Simulation summary

r2SCAN predicts that tetragonal Rh4Fe3Sb (P4/mmm) has a cell volume (Z = 1) of 116.1 Å³ and a volume per atom of 14.51 Å³. HSE06 predicts that orthorhombic MgCaSrPAs (Cmc2_1) has a cell volume of 520.1 Å³ and a number of formula units Z of 4. PET-MAD-S 1.6+D3(BJ) (machine-learned potential) predicts that trigonal LuF3 (P-3c1) has a cell volume (24 atoms) of 258.7 Å³. PBEsol gives La6As3Bi2Sb (C2/m) a cell volume of 759.7 Å³, a number of formula units Z of 2 and a volume per atom of 31.65 Å³.